{"formula": "SrGdAgTe2Se", "sg": "Cmcm", "xc": "r2SCAN+rVV10", "mean Bader charge (Ag) [e]": 0.06, "mean Bader charge (Sr) [e]": 1.51, "mean Bader charge (Gd) [e]": 1.78, "mean Bader charge (Te) [e]": -1.10, "mean Bader charge (Se) [e]": -1.14}
{"formula": "CdI2-type ZrSe2", "xc": "r2SCAN+rVV10", "mean Bader charge (Zr) [e]": 2.03, "mean Bader charge (Se) [e]": -1.02}
{"formula": "Ca2Ni2Sn3", "sg": "C2/m", "xc": "r2SCAN", "mean Bader charge (Ca) [e]": 1.34, "mean Bader charge (Ni) [e]": -0.71, "mean Bader charge (Sn) [e]": -0.42}
{"formula": "PtAu5Zn8", "sg": "I-4", "xc": "r2SCAN", "mean Bader charge (Pt) [e]": -1.05, "mean Bader charge (Au) [e]": -0.67, "mean Bader charge (Zn) [e]": 0.55}
{"formula": "PtAg2", "sg": "P-3m1", "xc": "r2SCAN", "mean Bader charge (Pt) [e]": -0.25, "mean Bader charge (Ag) [e]": 0.12}
{"formula": "Li2S·5H2O", "sg": "Cmcm", "xc": "r2SCAN+rVV10", "mean Bader charge (Li) [e]": 0.91, "mean Bader charge (O) [e]": -1.27, "mean Bader charge (H) [e]": 0.58, "mean Bader charge (S) [e]": -1.29}
{"formula": "FrPd2S3", "sg": "R-3m", "xc": "r2SCAN+rVV10", "mean Bader charge (Fr) [e]": 0.82, "mean Bader charge (Pd) [e]": 0.39, "mean Bader charge (S) [e]": -0.53}
{"formula": "CoSbAs", "sg": "P2_1/c", "xc": "r2SCAN", "mean Bader charge (Co) [e]": -0.05, "mean Bader charge (Sb) [e]": 0.31, "mean Bader charge (As) [e]": -0.26}